According to SevenNet-l3i5 (machine-learned potential), NiCoB$_{2}$ (P2$_{1}$/m) has a conventional cell volume of 63.59 Å³ and a number of atoms in the cell of 8. According to r2SCANh, Ba$_{4}$Ge$_{3}$S$_{9}$Cl$_{2}$ (P6$_{3}$) has a conventional cell volume (36 atoms) of 1029 Å³ and a volume per atom of 28.57 Å³. At the DFT-r2SCAN level, ZrIrAs (P$\bar{6}$m2) shows a conventional cell volume of 50.23 Å³ and a number of formula units Z of 1. At the DFT-r2SCAN level, TiTaZn (P4/nmm) shows a conventional cell volume of 98.70 Å³ and a number of formula units Z of 2.